vdW-DF2 run on ScRhPtZn (F4̄3m) finished: DOS within ~0.2 eV of EF = 0.495 states/eV per atom, Fermi-surface average of vF = 3.741 10⁵ m/s
r²SCAN run on MoRu (Pm-3m), on the lattice of VRu finished: DOS within ~0.2 eV of EF = 1.772 states/eV per atom, Fermi-surface average of vF = 3.936 10⁵ m/s
HSE06 run on Mn₄Co₅ (I4/mmm), +3.6% [100] uniaxial strain finished: DOS within ~0.2 eV of EF = 0.233 states/eV per atom, spin polarisation of the electronic states near the Fermi level = -9.20 %, maximum local spin moment = 3.803 μB
rVV10 run on TiPt₂S₂Se₄ (P3m1) finished: DOS within ~0.2 eV of EF = 0.313 states/eV per atom
r²SCAN run on ScAg₅As (P4/mmm) finished: DOS within ~0.2 eV of EF = 0.503 states/eV per atom
HSE06 run on MnAl (Pm3̄m), biaxial ε∥ = +0.8%, (110) plane finished: DOS within ~0.2 eV of EF = 0.316 states/eV per atom, spin polarisation of the electronic states near the Fermi level = -56.80 %, maximum local spin moment = 3.921 μB, ΔE vs. the undeformed cell = 1.485 meV atom⁻¹, average in-plane stress (tensile positive) = 1.993 GPa; vs lab value: unstrained MnAl (τ, P4/mmm): ordered moment 1.94 μB (for Mn)
r²SCAN+SOC run on PtAg₃ (Pm3̄m) finished: DOS within ~0.2 eV of EF = 0.280 states/eV per atom, Fermi-surface average of vF = 8.548 10⁵ m/s, energy relative to the I4/mmm phase = -6.12 meV atom⁻¹
SG4 run on white tin (Sn) finished: DOS within ~0.2 eV of EF = 0.458 states/eV per atom, Fermi-surface average of vF = 13.06 10⁵ m/s